Calculations on Zn3GdO4 (space group P21/m, monoclinic) with r2SCAN meta-GGA yield a cell volume per atom of 13.1 Å³ per atom.

Calculations on antifluorite lithium oxide (uniaxial [110] strain of +2.4%) with PBEsol+D3 yield a strain energy of 2.186 meV atom⁻¹ and an applied uniaxial stress (σ > 0 for tension) of 3.615 GPa.

With r2SCAN+rVV10, we obtain for Fe2B(101) with an YSe(100) overlayer an ideal work of separation (W_sep) of 1.99 J m-2, a smallest cross-interface atomic separation of 2.59 angstrom and a contact potential Vc of -1.55 eV.

With r2SCAN+rVV10, we obtain for rock-salt barium telluride a Ba–Te nearest-neighbor distance of 3.51 angstrom.

Calculations on LiGa(NH2)4 (space group P21/c) with r2SCAN+rVV10 yield a ΔE_hull of 0.0 meV atom⁻¹, a cohesive energy of 3.52 eV atom⁻¹ and a crystal density of 2.01 g/cm³.

Calculations on Ti4W5 (space group P-3m1) with DFT (PBEsol) yield a min. optical phonon freq. at Γ (imag. as negative) of 79.06 cm⁻¹.

With r2SCAN+rVV10, we obtain for Si(110) with an AgCuS(110) overlayer, lattice match 2 an ideal work of separation (W_sep) of 1.67 J m-2, a smallest cross-interface atomic separation of 2.25 angstrom and an interface dipole Δ of -0.461 eV.

With HSE06 hybrid DFT, we obtain for Na2Pt3Se4 (space group Fmmm) a crystal density of 7.359 g/cm³, an average nearest-neighbor distance of 2.628 angstrom, a lattice constant a of 6.090 angstrom, a b lattice parameter of 11.87 angstrom, a c lattice constant of 11.83 angstrom and a mean Na-site bond distance (CN = 15) of 3.596 angstrom.

With r2SCAN meta-GGA, we obtain for Ag2CuAsS4 (space group I-4) an electron effective mass of 0.16 mₑ.

Calculations on melt-quenched amorphous silicon magnesium oxide (Mg/(Si+Mg) = 0.18) with r2SCAN+rVV10 (remark: a learned potential made the glass) yield a volumetric mass density of 2.37 g/cm³.

Calculations on CaCoSn3 (space group I4mm) with r2SCAN meta-GGA yield a formation energy of -0.23 eV atom⁻¹.

Calculations on Bi6In3Ca2Sr (space group C2/m, monoclinic) with vdW-DF-cx yield a cell volume per atom of 29.9 Å³ per atom.

With r2SCAN meta-GGA, we obtain for GaCr2N (space group P63/mmc, hexagonal) an ωp of 1.97 eV, a root-mean-square Fermi velocity of 1.91 ×10⁵ m/s, a product of resistivity and mean free path of 28.3 ×10⁻¹⁶ Ω m², a lowest Drude plasma frequency of 1.96 eV, an ωp,max of 1.98 eV and a resistivity scaling figure of merit ρλ for the best axis of 27.7 ×10⁻¹⁶ Ω m².

Calculations on SnNi2La (space group Pmma, orthorhombic) with r2SCAN meta-GGA yield a formation energy of -0.49 eV atom⁻¹.

With r2SCAN meta-GGA, we obtain for VRuAg2 (space group P4/nmm) a R at λ = 450 nm of 62 %, a R at λ = 550 nm of 62 %, a R at λ = 633 nm of 63 % and a R at λ = 650 nm of 64 %.

With r2SCAN meta-GGA, we obtain for Ga3BP4 (space group Pmm2, orthorhombic) a cell volume per atom of 17.9 Å³ per atom.

Calculations on SnHfO4 (space group P2/c, monoclinic) with HSE06 hybrid DFT yield a computed lowest direct bandgap of 5.31 eV, a bandgap calculated with spin–orbit coupling (SOC) of 5.27 eV, a crystal density of 8.29 g/cm³ and a formation energy ΔEcp relative to the most competing phases of 28 meV atom⁻¹.

With HSE06 + SOC, we obtain for electrons in GaAlN2 (space group I-42d) a (S²σ/τ)_max at T = 300 K of 5.5 ×10¹⁰ W/(m K² s), a (S²σ/τ)_max at T = 600 K of 19 ×10¹⁰ W/(m K² s) and a (S²σ/τ)_max at T = 900 K of 39 ×10¹⁰ W/(m K² s).

Experiment gives SrIn2O4 (tunnel structure, Pnma) a band gap of 3.6 eV. With GW (G₀W₀@r2SCAN), we obtain for strontium indate (SrIn2O4) (space group Fd-3m, cubic) a computed lowest direct bandgap of 3.70 eV, a Z_VBM of 0.76, a CBM quasiparticle weight Z of 0.84, a bandgap calculated with spin–orbit coupling (SOC) of 3.70 eV and a computed minimum vertical band gap in the presence of SOC of 3.71 eV.

Calculations on Mg2Sc6CO (space group Fm-3m, cubic) with r2SCAN meta-GGA yield a main component Vzz of the EFG tensor at O of 0.00 ×10²¹ V/m².

With r2SCAN meta-GGA, we obtain for ZnAg2F8 (space group P21/c, monoclinic) (remark: without LO-TO splitting) an ω_max(Γ) of 628 cm⁻¹.

With r2SCAN shifted to the HSE06 gap, we obtain for Ni2In-type calcium hydride (space group P63/mmc, hexagonal) a zero-frequency electronic refractive index of 2.10, a high-frequency dielectric constant of 4.43, a refractive index at a wavelength of 589 nm of 2.21, a Δn (long-wavelength limit) of 0.108, a 589 nm birefringence of 0.146 and a direct-transition absorption onset at α = 1 × 10⁴ cm⁻¹ of 3.44 eV.

Calculations on melt-quenched amorphous InSiSnOx (In:Si:Sn = 59:29:12) with r2SCAN with HSE06's shift (remark: a learned potential made the glass) yield a refractive index (633 nm) of 1.895.

With HSE06 hybrid DFT, we obtain for CaGeVO5 (space group C2/c, monoclinic) a maximum absolute site-projected moment within V spheres of 0.79 μ_B.